We ran MS2 on Cs<sub>2</sub>PdSe<sub>8</sub> (No. 142) and found that its conventional cell volume is 3040 Å³ and its number of atoms in the cell is 88.
When Rb<sub>2</sub>SiI<sub>6</sub> (No. 128) is calculated with r²SCAN+rVV10, the conventional cell volume (Z = 2) is 698.6 Å³.
When Hf<sub>2</sub>MoSi<sub>6</sub> (No. 21) is calculated with rMS-RPBEl, the conventional cell volume (18 atoms) is 270.9 Å³.
When Sn<sub>7</sub>C (No. 215) is calculated with GFN1-xTB (tight binding), the conventional cell volume (Z = 1) is 224.6 Å³.
We ran r²SCAN+rVV10 on InGa<sub>7</sub>Sb<sub>8</sub> (No. 216) and found that its conventional cell volume is 1869 Å³, its number of formula units Z is 4 and its volume per atom is 29.20 Å³.
When TaNbC2 (P-6m2) is calculated with PBEsol, the conventional cell volume (4 atoms) is 51.61 Å³.
We ran PBEsol on W<sub>3</sub>Al (No. 223) and found that its conventional cell volume (8 atoms) is 121.6 Å³.
We ran PBE on InAl<sub>2</sub>As<sub>3</sub> (No. 119) and found that its conventional cell volume (12 atoms) is 305.2 Å³.
When Nb<sub>2</sub>V<sub>4</sub>O<sub>9</sub> (No. 144) is calculated with r2SCAN, the conventional cell volume is 482.0 Å³ and the number of atoms in the cell is 45.
When PbTiO<sub>2</sub>Te (No. 123) is calculated with r2SCAN, the conventional cell volume (Z = 1) is 92.68 Å³.
When PbZrCl<sub>2</sub> (No. 187) is calculated with r²SCAN+rVV10, the conventional cell volume is 104.8 Å³ and the number of formula units Z is 1.
We ran r2SCAN on KLiZn<sub>3</sub>O<sub>4</sub> (No. 8) and found that its conventional cell volume (Z = 2) is 220.5 Å³.